DFT results

- Sr3SnGe3 (Cmcm): r2SCAN meta-GGA DOS(EF) (with SOC) 0.35 per eV per atom
- MnAl (Pmma), (001) surface, ending in Al over 2 Mn: r2SCAN meta-GGA sphere-integrated magnetisation of the outermost manganese atoms 3.75 μB
- rhombohedral Li8USe6 (R-3, rhombohedral): r2SCAN meta-GGA atomic volume 20.1 A^3/atom
- orthorhombic Sr2CaMoO6 (Pmmn, orthorhombic), CB electrons: HSE06+SOC thermoelectric power (TEP) at 300 K with doping of 1e+18 per cubic centimetre -611 μV/K, thermoelectric power (TEP) at 300 K with doping of 1e+19 per cubic centimetre -413 μV/K, thermoelectric power (TEP) at 300 K with doping of 1e+20 per cubic centimetre -224 μV/K, thermoelectric power (TEP) at 300 K with doping of 1e+21 per cubic centimetre -87 μV/K
- La2CuO4 (Cmce), +1% biaxial strain in the (001) plane: DFT (PBEsol) N(E) within ~0.4 eV of EF 0.153 states/eV per atom, E(ε) − E(0) 1.592 meV per atom, direction-averaged in-plane stress σip (positive for tension) 2.054 GPa
- cubic ZnPd3Cu4 (Im-3m, cubic): SOGGA atomic volume 12.7 A^3/atom
- tetragonal RbNaPa2S5 (I4/mcm, tetragonal): r²SCAN+rVV10 protactinium 6d density of states at the Fermi energy per eV per protactinium atom 0.10, protactinium 5f density of states at the Fermi energy per eV per protactinium atom 0.69, sulfur 3p density of states at the Fermi energy per eV per sulfur atom 0.018
- Sr3MgPtO6 (R-3c), Sr vacancy, in the growth that favours it most: r²SCAN with HSE06 band edges (remark: further charges may be stable) formation energy with the Fermi level at midgap 0.40 eV
- K2NaAlO3 (Cmme), at 600 K: r2SCAN meta-GGA median phonon mean free path for heat conduction 3.3 nm, median group speed of heat-conducting phonon modes 3.0 km s⁻¹, median τph (heat carriers) 1.3 ps
- orthorhombic ordered PbZr0.6Ti0.4O3 (Cmm2, orthorhombic), p-type transport: r²SCAN+SOC maximum power factor divided by relaxation time at 300 K 6.0 ×10¹⁰ W/(m K² s), maximum power factor divided by relaxation time at 600 K 16 ×10¹⁰ W/(m K² s), maximum power factor divided by relaxation time at 900 K 26 ×10¹⁰ W/(m K² s)
- Cs3Ge2Cl9 (P3m1): r²SCAN+rVV10 shifted to the HSE06 gap no(589 nm) 2.10, RI at 589 nm (along c) 2.06
- orthorhombic ordered Mg0.5Zn0.5Ga (Pnma, orthorhombic): r2SCAN meta-GGA ΔHf -0.09 eV per atom
- tetragonal Ru2FeAl (P4/mmm, tetragonal): r2SCAN meta-GGA shortest Ru–Al bond length 2.57 Å, shortest Ru–Fe bond length 2.57 Å
- Gd2TiO5 (Pnma): Boltzmann equation in r²SCAN+U (remark: without scattering by spins) r2SCAN+U Boltzmann-transport phonon thermal conductivity anisotropy factor (highest/lowest direction) at T = 300 K 1.80, smallest principal value of the r2SCAN+U lattice thermal conductivity tensor at 300 K 5.27 W m⁻¹ K⁻¹, directionally averaged κL at 300 K (BTE, r2SCAN+U) 6.78 W m⁻¹ K⁻¹
- ZnMnWO6 (P42nm), at 600 K: r²SCAN+U frequency at 50% cumulative lattice thermal conductivity 62 cm-1, frequency at 90% cumulative lattice thermal conductivity 198 cm-1
- TiNbCo2Cu (Ama2): DFT (PBEsol) ΔHf -0.16 eV per atom
- alpha-NaVO3 (C2/c), at 300 K: r2SCAN meta-GGA median group velocity of heat-carrying phonons along the direction of highest thermal conductivity 2.7 km s⁻¹
- rhombohedral Ni6InP (R-3m, rhombohedral): r2SCAN meta-GGA modulus of rigidity (G) 52.3 GPa, Young's modulus 143 GPa, Poisson's ratio 0.37, density ρ 8.91 g cm⁻³, bulk modulus B 180 GPa, universal elastic anisotropy (AU) 1.4
- rhombohedral ordered Ta1.5Nb1.5Pt (R32, rhombohedral): vdW-DF-C09 calculated electronic band gap 0.00 eV
- HfZrNi4 (F-43m): r2SCAN meta-GGA real part of the dielectric function at 633 nm -14, imaginary dielectric function ε2(633 nm) 27
- tetragonal MgSm3Y2 (P4/mmm, tetragonal): DFT (PBEsol) net magnetic moment μ 3.30 μB per atom
- monoclinic Tl2PuBr2Cl4 (C2/m, monoclinic): r²SCAN+U atomic volume 32.6 A^3/atom
- double perovskite Sr2InNbO6 (P2_1/c, monoclinic), V_O, at (0.26, 0.73, 0.46) on a 4e lattice site: r²SCAN with HSE06 band edges E(2+/+) - E_VBM 3.18 eV, E_CBM - E(2+/+) 2.10 eV, E(+/0) - E_VBM 3.19 eV, E_CBM - E(+/0) 2.09 eV, E(0/-) - E_VBM 4.51 eV, E_CBM - E(0/-) 0.77 eV
- Y2MgCo2 (Immm): r²SCAN+SOC m_orb(Co) for M ∥ [1 −0.42 0] 0.061 μB, orbital magnetic moment of cobalt with spins along [340] 0.065 μB
- Sr2Pd3SnAs4 (P-4m2): r2SCAN meta-GGA σ_abs/V for a small spherical nanoparticle in water at λ = 400–700 nm 19 μm²/μm³, σ_abs/V for a small spherical nanoparticle in water at λ = 700–1350 nm 7.6 μm²/μm³
- orthorhombic Y3AsO7 (Cmcm, orthorhombic): r2SCAN meta-GGA splitting of the top two valence bands 0.29 eV
- wollastonite-1A (monocalcium silicate), P_Si, most favourable growth environment for this defect, position 2i, (x, y, z) = (0.23, 0.11, 0.31): r²SCAN with HSE06 band edges formation energy with the Fermi level at midgap 0.18 eV
- cubic NiPd6In (Fm-3m, cubic): r2SCAN meta-GGA bulk modulus B 167 GPa
- monoclinic ordered Ba0.5Sr0.5S3 (C2, monoclinic), superlattice period 1 + 1: rSCAN calculated electronic band gap 1.42 eV
- LiPd8Sb2 (Immm): Ziman's formula (on r²SCAN's electron-phonon coupling, with PBEsol's spin-orbit correction) temperature coefficient of the phonon-limited resistivity at 300 K (r2SCAN, with any spin-orbit correction) 0.349 % per K
- tetragonal ordered V3W0.5Mo0.5 (P4/mmm, tetragonal): r2SCAN meta-GGA density ρ 8.72 g cm⁻³
- triclinic CH8N4O4Te (P-1, triclinic), (100)-plane biaxial strain: -2%: r²SCAN+D3(BJ) directionally averaged hole effective mass (harmonic mean) 2.799 mₑ, E(ε) − E(0) 0.042 meV per atom, direction-averaged in-plane stress σip (positive for tension) -0.131 GPa